DFT results

trigonal InRhIrO6 in P-31c, no. 163
functional: r²SCAN
site moments (Rh): 0.42 μB
site moments (Ir): 0.87 μB
site moments (O): 0.20 μB

monoclinic Ce2BeSiC in P21/m, no. 11
functional: r²SCAN
site moments (C): -0.04 μB

CuFeCr4Se8 in F-43m
functional: r²SCAN
site moments (Cu): -0.13 μB
site moments (Fe): -3.52 μB
site moments (Cr): 2.86 μB

CaGdNi2P2 in P63/mmc
functional: r²SCAN
site moments (Gd): 7.04 μB
site moments (Ni): -0.06 μB

hexagonal Ce3AgGeS7 in P63, no. 173
functional: r²SCAN
site moments (Ce): 0.99 μB

tetragonal CaFeSnF6 in P42nm, no. 102
functional: r2SCAN+U
site moments (Fe): 3.42 μB

monoclinic FeCo3 in P21/m, no. 11
functional: r²SCAN
site moments (Fe): 2.92 μB

CaCr2Al20 in Fd-3m
functional: r²SCAN
site moments (Cr): 1.71 μB